rhombohedral In2Se3 [R3m] by r²SCAN+rVV10 → volumetric mass density 5.68 g/cm3, cohesion energy 3.36 eV/atom; vs experiment: In2Se3 (hexagonal): density = 5.8 g/cm³ (298 K); In2Se3 (phase not stated): cohesive energy = 3.05 eV per atom (heats of formation)
VWB4 [Pmmm], 1 + 1 superlattice by r2SCAN → volumetric mass density 9.298 g/cm3, ⟨dNN⟩ 1.930 Å, cell length a 3.029 Å, unit-cell edge length b 3.125 Å, unit-cell parameter c 5.246 Å, average bond length from V to its 12 closest atoms 2.333 Å
BaPr2Se3 [P-3m1] by r²SCAN+rVV10 → volumetric mass density 6.14 g/cm3, decomposition energy (negative if stable) 11 meV atom⁻¹, DOS at EF 0.36 per eV per atom
tetragonal LaMgAlSiN4 [I-4] by r2SCAN → volumetric mass density 4.65 g/cm3, decomposition energy (negative if stable) 116 meV atom⁻¹, cohesion energy 5.50 eV/atom
monoclinic Rb3DyO3 [C2/m] by r²SCAN+rVV10 → volumetric mass density 4.76 g/cm3, decomposition energy (negative if stable) 77 meV atom⁻¹
orthorhombic Mn8Si [Cmcm] by r2SCAN → volumetric mass density 6.58 g/cm3, decomposition energy (negative if stable) 46 meV atom⁻¹, cohesion energy 3.47 eV/atom, DOS at EF 0.65 per eV per atom
monoclinic WRuIr2Pt [C2/m] by r2SCAN → volumetric mass density 19.82 g/cm3, decomposition energy (negative if stable) 21 meV atom⁻¹, cohesion energy 7.12 eV/atom, DOS at EF 0.63 per eV per atom
tetragonal Pd3Ge [I4/mcm] by r2SCAN → volumetric mass density 10.93 g/cm3, decomposition energy (negative if stable) 21 meV atom⁻¹, cohesion energy 4.46 eV/atom, DOS at EF 0.15 per eV per atom
trigonal Au2InSn2Si3 [P3m1] by r2SCAN → volumetric mass density 7.49 g/cm3, decomposition energy (negative if stable) 79 meV atom⁻¹, cohesion energy 3.75 eV/atom, DOS at EF 0.23 per eV per atom
monoclinic Ba4NS [C2/m] by r²SCAN+rVV10 (remark: elastically unstable) → volumetric mass density 4.20 g/cm3
amorphous La0.79Si0.21O0.79N0.55 by r²SCAN+rVV10 (remark: a learned potential made the glass) → gravimetric density 5.829 g/cm3, elastic modulus 82.864 GPa, average cation coordination 5.783, average nearest-neighbor bond length 2.400 Å, formation energy per atom (E_form) -2.673 eV/atom
monoclinic LaCo6Si6 [C2/m] by r2SCAN → volumetric mass density 6.36 g/cm3, decomposition energy (negative if stable) 273 meV atom⁻¹, cohesion energy 4.91 eV/atom, DOS at EF 0.43 per eV per atom